Simulation summary

orthorhombic WOSe [Pnma, no. 62] / r²SCAN+rVV10 / formation energy per atom -1.32 eV/atom
orthorhombic Sc5In3 [Cmmm, no. 65] / r2SCAN meta-GGA (remark: doubtful: it relaxed to a cell whose proportions differ from the given one's by over 8%) / formation energy per atom -0.44 eV/atom
NaNO2 [Imm2] / r²SCANh / formation energy per atom -0.92 eV/atom; vs measured: formation enthalpy = -359.4 kJ/mol, or -0.93125 eV/atom (body-centered orthorhombic)
rhombohedral In2ScB2N5 [R3m, no. 160] / PET-OMat-S (machine-learned potential) / formation energy per atom -0.17 eV/atom
Na3BaSr2BiSb2 [Amm2] / r²SCAN+rVV10 / formation energy per atom -1.01 eV/atom
cubic KBaMnH6 [F-43m, no. 216] / r2SCAN meta-GGA / formation energy per atom -0.34 eV/atom
Y5SnS4 [I4/m] / r²SCAN+rVV10 / formation energy per atom -2.00 eV/atom
tetragonal Li2CuBiS4 [I-42m, no. 121] / MS2 (remark: doubtful: it includes the strain energy of another functional's geometry) / formation energy per atom -0.60 eV/atom
orthorhombic Y3RhSn2 [Pnma, no. 62] / r2SCAN meta-GGA / formation energy per atom -0.91 eV/atom
tetragonal Ca2Pd5As2 [P4/mmm, no. 123] / r2SCAN meta-GGA / formation energy per atom -0.76 eV/atom
monoclinic BiRuO4 [P21/c, no. 14] / r2SCAN meta-GGA / formation energy per atom -1.19 eV/atom
monoclinic Na2AgP4O12 [C2/c, no. 15] / r2SCAN meta-GGA / formation energy per atom -2.13 eV/atom
tetragonal Pd5ZnS [P4/mmm, no. 123] / r2SCAN meta-GGA / formation energy per atom -0.36 eV/atom
tetragonal V2FePt [P4/mmm, no. 123] / r2SCAN meta-GGA / formation energy per atom -0.24 eV/atom
monoclinic Ag3PoF7 [Cm, no. 8] / r2SCAN meta-GGA / formation energy per atom -1.72 eV/atom
orthorhombic Sr2AuIn [Amm2, no. 38] / HSE06 hybrid DFT / formation energy per atom -0.54 eV/atom
monoclinic Al2TiI2Br6 [C2/m, no. 12] / r²SCAN+U+rVV10 / formation energy per atom -1.18 eV/atom
cubic Cs6TaNbPo8 [P-43m, no. 215] / DFT (PBEsol) / formation energy per atom -0.53 eV/atom
KSbS3 [P21] / r2SCAN meta-GGA / formation energy per atom -0.64 eV/atom
monoclinic Bi2O(SeO4)2 [C2/m, no. 12] / r2SCAN meta-GGA / formation energy per atom -0.96 eV/atom
orthorhombic Sr2HgAsP [Cmc21, no. 36] / r²SCAN+rVV10 / formation energy per atom -1.05 eV/atom
tetragonal Sr2MgIr3As4 [P-4m2, no. 115] / r2SCAN meta-GGA / formation energy per atom -0.71 eV/atom
Ca2Cu3AlGe4 [P-4m2] / optB88-vdW (remark: doubtful: it includes the strain energy of another functional's geometry) / formation energy per atom -0.40 eV/atom
monoclinic PbMg2ZnSe4 [Pm, no. 6] / DFT (PBEsol) / formation energy per atom -0.80 eV/atom
Sc4Ge3 [I-43d] / r²SCAN+rVV10 / formation energy per atom -0.95 eV/atom
Ta5W4Al [P4/mmm] / r2SCAN meta-GGA / formation energy per atom -0.13 eV/atom
isokite (CaMg(PO4)F) / r2SCAN meta-GGA / formation energy per atom -3.23 eV/atom
trigonal Co2Al2Si [P-3m1, no. 164] / r2SCAN meta-GGA / formation energy per atom -0.47 eV/atom
orthorhombic SmVO3 / r²SCAN+U / formation energy per atom -3.26 eV/atom
LiMgSc8Cu2Zn4 [P2/m] / DFT (PBEsol) / formation energy per atom -0.24 eV/atom
α-MgH2 [P42/mnm, no. 136] / optB88-vdW / formation energy per atom -0.31 eV/atom; vs measured: formation enthalpy = -75.3 kJ/mol (rutile)
GaSF [P3m1] / r²SCAN+D3(BJ) / formation energy per atom -1.66 eV/atom